| Compound | Symmetry | Method | Conduction-band density-of-states effective mass [mₑ] | Conduction-band effective DOS at room temperature [cm^-3] | Energy offset of the next same-spin conduction band [eV] | Hole effective mass [mₑ] | mdh* [mₑ] | Valence band effective density of states Nv at room temperature [cm^-3] |
|---|---|---|---|---|---|---|---|---|
| Ag1 Cl8 Na2 Sn1 | #2 | r2SCAN+rVV10 | 11 | 8.8e+20 | 1.70 | 22 | 13 | 1.2e+21 |